DFT results

Q: What does a learned potential, on a structure that the potential relaxed and DFT didn't give for CaSmGe₃ (Pmmn, No. 59)?
A: The equilibrium volume V_0 from ML force field relaxation only (no DFT relaxation) is 22.80 Å³/atom, the E_f (MLIP energy and geometry, not DFT-relaxed) is -0.623 eV per atom and the energy relative to competing phases from a machine-learning potential, on a geometry optimized with the potential but not with DFT is 64 meV/atom.

Q: What does a learned potential, on a structure that the potential relaxed and DFT didn't give for ScSi (P6₃/mmc, No. 194)?
A: The equilibrium volume V_0 from ML force field relaxation only (no DFT relaxation) is 19.88 Å³/atom, the E_f (MLIP energy and geometry, not DFT-relaxed) is -0.626 eV per atom and the energy relative to competing phases from a machine-learning potential, on a geometry optimized with the potential but not with DFT is 195 meV/atom.

Q: What does a learned potential, on a structure that the potential relaxed and DFT didn't give for Cu3VS3 (P1)?
A: The equilibrium volume V_0 from ML force field relaxation only (no DFT relaxation) is 15.22 Å³/atom, the E_f (MLIP energy and geometry, not DFT-relaxed) is -0.489 eV per atom and the energy relative to competing phases from a machine-learning potential, on a geometry optimized with the potential but not with DFT is 109 meV/atom.

Task: estimate the a learned potential, on a structure that the potential relaxed and DFT didn't result for PNOF6 (P1).
Answer: equilibrium volume V_0 from ML force field relaxation only (no DFT relaxation) 11.78 Å³/atom, E_f (MLIP energy and geometry, not DFT-relaxed) -2.143 eV per atom and energy relative to competing phases from a machine-learning potential, on a geometry optimized with the potential but not with DFT -85 meV/atom

Q: What does a learned potential, on a structure that the potential relaxed and DFT didn't give for NaPb₂BiTeSe₃ (Pmmm, No. 47)?
A: The equilibrium volume V_0 from ML force field relaxation only (no DFT relaxation) is 28.11 Å³/atom, the E_f (MLIP energy and geometry, not DFT-relaxed) is -0.529 eV per atom and the energy relative to competing phases from a machine-learning potential, on a geometry optimized with the potential but not with DFT is 65 meV/atom.

Q: What does a learned potential, on a structure that the potential relaxed and DFT didn't give for CaRe₂B₆ (Immm, No. 71)?
A: The equilibrium volume V_0 from ML force field relaxation only (no DFT relaxation) is 9.98 Å³/atom, the E_f (MLIP energy and geometry, not DFT-relaxed) is -0.293 eV per atom and the energy relative to competing phases from a machine-learning potential, on a geometry optimized with the potential but not with DFT is 97 meV/atom.